triclinic Cr2 Mg2 O7 (space group P-1, triclinic) by r2SCAN+U => energy above hull 47 meV/atom, density 3.36 g/cm³
monoclinic Ba1 Na1 Nb1 Se4 (space group P21/m, monoclinic) by r2SCAN+rVV10 => energy above hull 17 meV/atom, cohesive energy 4.41 eV/atom, density 4.51 g/cm³
monoclinic Cs3 Pu2 Se6 U1 (space group C2/m, monoclinic) by r2SCAN+rVV10 => energy above hull 0.0 meV/atom, cohesive energy 4.43 eV/atom, density 6.55 g/cm³
tetragonal protactinium tetrabromide (PaBr4) (space group I41/amd, tetragonal) by r2SCAN+rVV10 => energy above hull 0.0 meV/atom, cohesive energy 4.24 eV/atom, density 5.86 g/cm³, formation energy with spin-orbit coupling -1.678 eV/atom [measured: density 5.9 g/cm³ (298 K), formation enthalpy -824 kJ/mol (298 K)]
Ba2CeO4 (space group I4/mmm) by r2SCAN => energy above hull 26 meV/atom, cohesive energy 5.99 eV/atom, density 5.97 g/cm³
monoclinic potassium hydroxide (KOH) (space group P21/c, monoclinic) by r2SCAN => energy above hull 0.0 meV/atom, cohesive energy 3.45 eV/atom, density 2.29 g/cm³ [measured: KOH (P21/m): cohesive energy 980.82 kJ/mol (enthalpy of atomisation at 298 K), density 2.1 g/cm³ (specific gravity)]
triclinic CH8N10 (space group P-1, triclinic) by r2SCAN+rVV10 => energy above hull 244 meV/atom, cohesive energy 3.90 eV/atom, density 1.56 g/cm³
rhombohedral Ac3 Al4 La1 O12 (space group R-3m, rhombohedral) by r2SCAN => energy above hull 4 meV/atom, cohesive energy 6.75 eV/atom, density 8.18 g/cm³, formation energy with spin-orbit coupling -3.595 eV/atom